Simulation summary

Within r²SCAN, the (010) surface of Ti5TaC5 [C2/m] is found to have a surface energy γ of 1.78 J m⁻².
Within r²SCAN with spin–orbit coupling, Ni5Ge [Cmmm] is found to have a spin contribution to the magnetization of 0.38 T.
Within r²SCAN+rVV10 shifted to the HSE06 gap, Ni(H2PO2)2·6H2O [C2/c, monoclinic] is found to have a static index of refraction (electronic only) of 1.51, an ion-clamped dielectric constant of 2.28, a refractive index at 589 nm of 1.52, a static electronic birefringence of 0.003, a Δn at 589 nm of 0.003 and an Abbe value of 86.
CaGa2Br6 [R3, rhombohedral] was studied in r²SCAN with spin–orbit coupling, where its spin-orbit-induced spin splitting in the valence band equals 15 meV, its valence-band spin-splitting strength αv equals 0.09 eV Å and its spin splitting of the conduction band equals 0.00 meV.
Ag3BiS3 [R3c, rhombohedral] was studied in HSE06 with spin–orbit coupling, where its relaxation-time-normalized electrical conductivity of the undoped crystal at 900 K equals 0.0024 ×10¹⁸ per Ω m s.
A neutral vacancy on the U sublattice (V_U) in UCo2Si2 [Fmmm, orthorhombic] (30-atom cell, from the pure elements) was studied in PET-OMat-S (machine-learned potential), where its formation energy E_f equals 3.05 eV.
C14H10N4O6 [P2_1/c, monoclinic] was studied in r²SCAN+rVV10, where its E_hull equals 412 meV atom⁻¹, its crystal binding energy relative to isolated atoms equals 5.09 eV/atom and its mass density equals 1.68 g/cm3.
Mg2FeSbO6 [R3, rhombohedral] was studied in r²SCAN+U, where its mean Fe spin magnetic moment including the spin polarization it induces equals 5 μB.
A vacancy on the Ge sublattice (V_Ge) in kesterite-type Cu2ZnGeTe4 (in the growth that favours it most) was studied in r²SCAN+rVV10 with HSE06 band edges (remark: further charges may be stable), where its charge-state -2 formation energy (EF at the VB maximum) equals 2.32 eV and its charge-state -3 formation energy (EF at the VB maximum) equals 3.27 eV.
The vacancy–Be complex (V_N–Be_B) in BN [F-43m, cubic] was studied in HSE06 (remark: v_N can rearrange into a lower defect), where its pairing energy for Fermi level at the valence band maximum (energy cost of separating the pair) equals 2.52 eV, its pairing energy for Fermi level in the middle of the gap (energy cost of separating the pair) equals 1.43 eV and its pairing energy for neutral pair from neutral constituents (energy cost of separating the pair) equals 6.09 eV.
Within r²SCAN+rVV10, BiSe2 [C2/m, monoclinic] is found to have an E_hull of 15 meV atom⁻¹, a crystal binding energy relative to isolated atoms of 3.00 eV/atom, a mass density of 7.30 g/cm3 and a SOC-corrected formation energy of -0.269 eV/atom.
Within HSE06 with spin–orbit coupling, electrons in the conduction band of olivine-type LiMgAsO4 is found to have a S at carrier concentration 1e+18 cm⁻³ and T = 300 K of -402 uV/K, a S at carrier concentration 1e+19 cm⁻³ and T = 300 K of -212 uV/K and a S at carrier concentration 1e+20 cm⁻³ and T = 300 K of -68 uV/K.